DFT results

With r2SCAN meta-GGA, we obtain for Ta3PtN [Cmcm] a 11 component of the elastic stiffness tensor in Voigt notation of 352 GPa, a 12 component of the elastic stiffness tensor in Voigt notation of 226 GPa, a 13 component of the elastic stiffness tensor in Voigt notation of 248 GPa, a 22 component of the elastic stiffness tensor in Voigt notation of 389 GPa, a 23 component of the elastic stiffness tensor in Voigt notation of 193 GPa and a 33 component of the elastic stiffness tensor in Voigt notation of 433 GPa. Calculations on D-type Ho2S3 with r2SCAN meta-GGA yield a 44 component of the elastic stiffness tensor in Voigt notation of 41.6 GPa, a 55 component of the elastic stiffness tensor in Voigt notation of 37.0 GPa, a 66 component of the elastic stiffness tensor in Voigt notation of 26.0 GPa, a 15 component of the elastic stiffness tensor in Voigt notation of -0.3 GPa, a 25 component of the elastic stiffness tensor in Voigt notation of -0.7 GPa and a 35 component of the elastic stiffness tensor in Voigt notation of 1.3 GPa. Calculations on TbPo [Fm-3m] with r2SCAN+rVV10 yield a 11 component of the elastic stiffness tensor in Voigt notation of 160 GPa, a 12 component of the elastic stiffness tensor in Voigt notation of 13.5 GPa and a 44 component of the elastic stiffness tensor in Voigt notation of 1.9 GPa. Calculations on Er2OS2 [P21/c] with r2SCAN meta-GGA yield a 44 component of the elastic stiffness tensor in Voigt notation of 55.3 GPa, a 55 component of the elastic stiffness tensor in Voigt notation of 42.7 GPa, a 66 component of the elastic stiffness tensor in Voigt notation of 62.8 GPa, a 15 component of the elastic stiffness tensor in Voigt notation of -13.5 GPa, a 25 component of the elastic stiffness tensor in Voigt notation of -2.0 GPa and a 35 component of the elastic stiffness tensor in Voigt notation of -7.9 GPa. With r2SCAN+U, we obtain for Fe3Al5O12 [C2/m] a 44 component of the elastic stiffness tensor in Voigt notation of 63.0 GPa, a 55 component of the elastic stiffness tensor in Voigt notation of 59.0 GPa, a 66 component of the elastic stiffness tensor in Voigt notation of 99.7 GPa, a 15 component of the elastic stiffness tensor in Voigt notation of 22.0 GPa, a 25 component of the elastic stiffness tensor in Voigt notation of -24.4 GPa and a 35 component of the elastic stiffness tensor in Voigt notation of -8.3 GPa. Calculations on Tm6Zn23 [Fm-3m] with r2SCAN meta-GGA yield a 11 component of the elastic stiffness tensor in Voigt notation of 138 GPa, a 12 component of the elastic stiffness tensor in Voigt notation of 65.3 GPa and a 44 component of the elastic stiffness tensor in Voigt notation of 62.3 GPa. Calculations on C14H18N12NiO8 [P-1] with r2SCAN+rVV10 yield a 11 component of the elastic stiffness tensor in Voigt notation of 25.4 GPa, a 12 component of the elastic stiffness tensor in Voigt notation of 19.3 GPa, a 13 component of the elastic stiffness tensor in Voigt notation of 13.6 GPa, a 22 component of the elastic stiffness tensor in Voigt notation of 38.8 GPa, a 23 component of the elastic stiffness tensor in Voigt notation of 5.2 GPa and a 33 component of the elastic stiffness tensor in Voigt notation of 23.9 GPa. With r2SCAN meta-GGA, we obtain for La3Ni2In4 [C2/m] a 44 component of the elastic stiffness tensor in Voigt notation of 36.4 GPa, a 55 component of the elastic stiffness tensor in Voigt notation of 32.8 GPa, a 66 component of the elastic stiffness tensor in Voigt notation of 19.1 GPa, a 15 component of the elastic stiffness tensor in Voigt notation of -2.1 GPa, a 25 component of the elastic stiffness tensor in Voigt notation of -11.1 GPa and a 35 component of the elastic stiffness tensor in Voigt notation of -8.3 GPa. Calculations on Ba2SeS6 [P-1] with r2SCAN+rVV10 yield a 45 component of the elastic stiffness tensor in Voigt notation of 1.3 GPa, a 46 component of the elastic stiffness tensor in Voigt notation of -1.7 GPa and a 56 component of the elastic stiffness tensor in Voigt notation of 1.0 GPa. Calculations on Nb2BP [P6_3/mmc] with r2SCAN meta-GGA yield a 11 component of the elastic stiffness tensor in Voigt notation of 347 GPa, a 12 component of the elastic stiffness tensor in Voigt notation of 121 GPa, a 13 component of the elastic stiffness tensor in Voigt notation of 146 GPa, a 33 component of the elastic stiffness tensor in Voigt notation of 409 GPa and a 44 component of the elastic stiffness tensor in Voigt notation of 203 GPa. With r2SCAN+rVV10, we obtain for skutterudite Sn3Ir2Te3 [R-3] a 15 component of the elastic stiffness tensor in Voigt notation of 0.4 GPa. With r2SCAN meta-GGA, we obtain for Y3NiRh2 [P-3m1] a 11 component of the elastic stiffness tensor in Voigt notation of 156 GPa, a 12 component of the elastic stiffness tensor in Voigt notation of 77.4 GPa, a 13 component of the elastic stiffness tensor in Voigt notation of 80.1 GPa, a 33 component of the elastic stiffness tensor in Voigt notation of 154 GPa and a 44 component of the elastic stiffness tensor in Voigt notation of 38.9 GPa. Calculations on Tl2Ag2PuSe4 [C2/m] with r2SCAN+rVV10 yield a 46 component of the elastic stiffness tensor in Voigt notation of 2.3 GPa. Calculations on Cs2NpF6 [P-3m1] with r2SCAN meta-GGA yield a 11 component of the elastic stiffness tensor in Voigt notation of 37.9 GPa, a 12 component of the elastic stiffness tensor in Voigt notation of 17.4 GPa, a 13 component of the elastic stiffness tensor in Voigt notation of 17.1 GPa, a 33 component of the elastic stiffness tensor in Voigt notation of 31.4 GPa, a 44 component of the elastic stiffness tensor in Voigt notation of 14.7 GPa and a 14 component of the elastic stiffness tensor in Voigt notation of -1.4 GPa. With r2SCAN meta-GGA, we obtain for SrLaSi4 [I-4m2] a 11 component of the elastic stiffness tensor in Voigt notation of 114 GPa, a 12 component of the elastic stiffness tensor in Voigt notation of 39.5 GPa, a 13 component of the elastic stiffness tensor in Voigt notation of 38.2 GPa, a 33 component of the elastic stiffness tensor in Voigt notation of 181 GPa, a 44 component of the elastic stiffness tensor in Voigt notation of 51.0 GPa and a 66 component of the elastic stiffness tensor in Voigt notation of 42.3 GPa. Calculations on Ca2CuGeSi2 [Fmmm] with r2SCAN meta-GGA yield a 11 component of the elastic stiffness tensor in Voigt notation of 195 GPa, a 12 component of the elastic stiffness tensor in Voigt notation of 20.0 GPa, a 13 component of the elastic stiffness tensor in Voigt notation of 44.8 GPa, a 22 component of the elastic stiffness tensor in Voigt notation of 106 GPa, a 23 component of the elastic stiffness tensor in Voigt notation of 18.5 GPa and a 33 component of the elastic stiffness tensor in Voigt notation of 199 GPa.